Computed values

DFT-PBEsol gives Mg<sub>5</sub>CdO<sub>6</sub> (R3, No. 146) a volume of the unit cell (hexagonal axes) of 450.7 Å³, a number of atoms in the cell of 36 and a volume per atom of 12.52 Å³. PET-MAD-S 1.6 (machine-learned potential) gives Pt<sub>2</sub>Mo (Immm, No. 71) a volume of the unit cell of 90.86 Å³ and a number of atoms in the cell of 6. EAM (force field) gives Al<sub>4</sub>WTi (F-43m, No. 216) a volume of the unit cell (24 atoms) of 396.9 Å³. DFT-PBEsol gives NiCo<sub>2</sub>Ta (P4/mmm, No. 123) a volume of the unit cell of 46.71 Å³, a number of formula units Z of 1 and a volume per atom of 11.68 Å³. MACE-MPA-0 (machine-learned potential) predicts that Mg<sub>3</sub>HgSe<sub>4</sub> (P-43m, No. 215) has a volume of the unit cell of 224.4 Å³ and a number of formula units Z of 1. vdW-DF2 gives 3R-WSe<sub>2</sub> a volume of the unit cell (hexagonal axes) of 211.1 Å³ and a number of formula units Z of 3. DFT-PBE gives AlVC2 (R-3m) a volume of the unit cell (hexagonal axes, Z = 3) of 111.2 Å³. PET-OMat-S (machine-learned potential) gives TiFe<sub>2</sub>NiO<sub>6</sub> (R3, No. 146) a volume of the unit cell (hexagonal axes, 30 atoms) of 314.2 Å³ and a volume per atom of 10.47 Å³. DFT (LDA) predicts that ZnAsP (C2, No. 5) has a volume of the unit cell (12 atoms) of 227.2 Å³. DFT-r2SCAN predicts that Sn<sub>8</sub>CoFe<sub>3</sub> (P422, No. 89) (remark: not the ground state) has a volume of the unit cell of 230.9 Å³, a number of formula units Z of 1 and a volume per atom of 19.25 Å³. DFT-PBEsol gives PdNi3SiGe3 (Pm) a volume of the unit cell of 108.0 Å³ and a number of atoms in the cell of 8. DFT-PBEsol gives Nb<sub>2</sub>MnO<sub>7</sub> (C2/c, No. 15) a volume of the unit cell of 436.4 Å³ and a number of formula units Z of 4. r2SCAN+rVV10 gives FeBiO<sub>3</sub> (Pcca, No. 54) a volume of the unit cell (20 atoms) of 323.6 Å³. optB86b-vdW gives pyrite PdSe<sub>2</sub> a volume of the unit cell (Z = 4) of 241.1 Å³. DFT-HSE06 gives Ca6SiO8 (Fm-3m) a volume of the unit cell of 810.0 Å³, a number of atoms in the cell of 60 and a volume per atom of 13.50 Å³. HISS predicts that Ga<sub>2</sub>PdRh<sub>3</sub> (P2/m, No. 10) has a volume of the unit cell (Z = 1) of 81.81 Å³. DFT-PBEsol predicts that NiMoZrSi<sub>3</sub> (Amm2, No. 38) has a volume of the unit cell (12 atoms) of 176.0 Å³. rVV10 gives C<sub>28</sub>H<sub>26</sub>Si<sub>2</sub> (P-1, No. 2) (remark: doubtful: the cell isn't fully relaxed) a volume of the unit cell (56 atoms) of 583.7 Å³. DFT-r2SCAN gives Ba<sub>3</sub>PO<sub>2</sub>N<sub>2</sub>H (C2/c, No. 15) a volume of the unit cell of 613.1 Å³ and a number of atoms in the cell of 36. DFT (LDA) gives Ga<sub>2</sub>Cu<sub>6</sub>N (Fm-3m, No. 225) a volume of the unit cell of 415.2 Å³ and a number of atoms in the cell of 36. DFT (LDA) predicts that Hg<sub>2</sub>Pb (P6/mmm, No. 191) has a volume of the unit cell of 72.74 Å³ and a number of formula units Z of 1. r2SCAN+rVV10 predicts that NiSe<sub>6</sub>Br<sub>2</sub> (P-1, No. 2) has a volume of the unit cell (Z = 1) of 233.6 Å³. DFT-HSE06 gives CdBe4SSe4 (R3m) a volume of the unit cell (hexagonal axes) of 554.9 Å³ and a number of atoms in the cell of 30. SevenNet-l3i5 (machine-learned potential) predicts that Cu<sub>2</sub>La (P6/mmm, No. 191) has a volume of the unit cell of 62.18 Å³ and a number of formula units Z of 1.